Within BEEF-vdW, NiBiIn4 (space group P4/mmm) is found to have a unit cell volume (6 atoms) of 163.8 Å³. La4SiPTe2 (space group P2/m) was studied in r2SCAN+rVV10, where its unit-cell volume (Z = 1) equals 251.4 Å³. Within r2SCAN+rVV10, BaNi2BeGe (space group Pnma) is found to have a unit-cell volume of 385.2 Å³ and a number of atoms in the cell of 20. MoP2 (space group C2/m) was studied in DFT (LDA), where its volume of the unit cell equals 169.1 Å³, its number of formula units Z equals 4 and its volume per atom equals 14.09 Å³. Within PET-OMat-S (machine-learned potential), Cu3TaSeS3 (space group R3m) is found to have a volume of the conventional unit cell (hexagonal axes) of 518.8 Å³, a number of atoms in the cell of 24 and a volume per atom of 21.62 Å³. Ru6Rh6CuNi3 (space group Fmm2) was studied in DFT-r2SCAN, where its unit-cell volume equals 829.6 Å³, its number of formula units Z equals 4 and its volume per atom equals 12.96 Å³. Within DFT-PBEsol, Sn3SiGe4 (space group R3m) is found to have a volume of the unit cell (hexagonal axes) of 642.2 Å³ and a number of formula units Z of 3. NaBiTi2O6 (space group R32) was studied in DFT-HSE06, where its unit-cell volume (hexagonal axes, 30 atoms) equals 337.5 Å³. Within DFT-r2SCAN, Ti6Zn5Sn (space group Cmmm) is found to have a unit cell volume of 384.7 Å³, a number of formula units Z of 2 and a volume per atom of 16.03 Å³. Na4BaAs2 (space group R-3m) was studied in DFT-PBEsol, where its volume of the unit cell (hexagonal axes, Z = 3) equals 557.7 Å³. Within r2SCAN+U, Y3Ga3Cr2O12 (space group Ia-3d) is found to have a conventional cell volume (Z = 8) of 1854 Å³ and a volume per atom of 11.59 Å³. Within optPBE-vdW, PdAuAgGa (space group I-4m2) is found to have a unit-cell volume (Z = 2) of 134.2 Å³. YOBr (space group Pmmn) was studied in rev-vdW-DF2, where its unit cell volume (Z = 2) equals 141.8 Å³. Mn13Sn3 (space group Pm-3m) was studied in PET-OMat-S (machine-learned potential), where its conventional cell volume (16 atoms) equals 210.6 Å³. Sb2S2Se (space group R-3m) was studied in r2SCAN+D3(BJ), where its volume of the conventional unit cell (hexagonal axes, Z = 3) equals 376.8 Å³. Within DFT-PBEsol, TiCo5Al4 (space group P4/mmm) is found to have a unit cell volume of 115.6 Å³ and a number of atoms in the cell of 10.